Task: estimate the BEEF-vdW result for BaLa2Ru in R3m.
Answer: cell volume V (hexagonal axes, 12 atoms) 468.5 Å³ and volume per atom 39.05 Å³

Q: What does r²SCAN give for Cr3Pd4 in I4/mmm?
A: The conventional cell volume (Z = 2) is 187.4 Å³.

Task: estimate the r²SCAN result for Li2ZnTiO4 in Pc.
Answer: unit cell volume (16 atoms) 177.6 Å³

Task: estimate the PBEsol result for Cs2RbKCl3F in Pm.
Answer: cell volume V (8 atoms) 275.8 Å³

Q: What does PET-OMat-S (machine-learned potential) give for AuNb4 in C2/m?
A: The unit cell volume (10 atoms) is 181.2 Å³.

Task: estimate the r²SCAN result for PrRhGe3 in I4mm.
Answer: unit cell volume (10 atoms) 196.1 Å³ and volume per atom 19.61 Å³

Q: What does ADP (force field) give for hcp Cu?
A: The volume of the unit cell (2 atoms) is 23.55 Å³.

Q: What does MACE-MPA-0 (machine-learned potential) give for CuAl in R-3m?
A: The unit cell volume (hexagonal axes) is 82.05 Å³ and the number of formula units Z is 3.

Q: What does r²SCAN give for Ru3Pa in Pm-3m?
A: The conventional cell volume is 64.72 Å³, the number of atoms in the cell is 4 and the volume per atom is 16.18 Å³.

Q: What does r²SCAN give for VTiNaO5 in C2/c?
A: The unit cell volume is 396.2 Å³ and the number of atoms in the cell is 32.

Q: What does MACE-MPA-0 (machine-learned potential) give for Ba2MnZnO2SeS in P3m1?
A: The unit cell volume (Z = 2) is 378.7 Å³.

Q: What does SevenNet-l3i5+D3(BJ) (machine-learned potential) give for CO2 in P42/mnm?
A: The volume of the unit cell is 86.04 Å³ and the number of formula units Z is 2.

Q: What does r²SCAN give for Rb2VF6 in I4/mmm?
A: The unit cell volume (Z = 2) is 310.0 Å³.

Task: estimate the r²SCAN+rVV10 result for AgMoAsS in Pmn21.
Answer: unit cell volume (8 atoms) 148.6 Å³

Q: What does r²SCAN+rVV10 give for PdSiSe in P213?
A: The unit cell volume is 211.8 Å³, the number of atoms in the cell is 12 and the volume per atom is 17.65 Å³.

Task: estimate the GFN1-xTB (tight binding) result for wurtzite GaN.
Answer: unit-cell volume 51.84 Å³ and number of formula units Z 2

Task: estimate the PBEsol result for zinc-blende CdS.
Answer: volume of the conventional unit cell (Z = 4) 197.6 Å³ and volume per atom 24.70 Å³

Task: estimate the PBEsol result for Mn3Co3Ni2 in Immm.
Answer: unit-cell volume 174.1 Å³ and number of formula units Z 2

Q: What does r²SCAN+rVV10 give for SrSi in Pnma?
A: The unit-cell volume (8 atoms) is 218.2 Å³.

Q: What does r²SCAN give for Ca4Pd3Cu in Pmm2?
A: The unit cell volume is 187.7 Å³ and the number of formula units Z is 1.

Q: What does r²SCAN give for ordered PbZr0.4Ti0.6O3 in Pmm2?
A: The unit cell volume (25 atoms) is 342.2 Å³.

Q: What does HSE06 give for SnZrO4 in C2/c?
A: The unit cell volume (Z = 4) is 272.8 Å³.

Task: estimate the r²SCAN+D3(BJ) result for ordered Ba0.5Ca0.5 in R-3m.
Answer: volume of the unit cell (hexagonal axes) 310.1 Å³ and number of atoms in the cell 6

Task: estimate the r²SCAN+rVV10 result for Ga2AlSbTe6 in P1.
Answer: unit cell volume 2554 Å³ and number of formula units Z 8